First-principles data

La$_{3}$FeGaS$_{7}$ (space group P6$_{3}$), AFM, alternating (0001) planes
functional: PBEsol
remark: doubtful: the cells may be in different spin or electronic states, so their differences needn't come from the stated change
energy difference E − E(FM start): 83.56 meV per Fe atom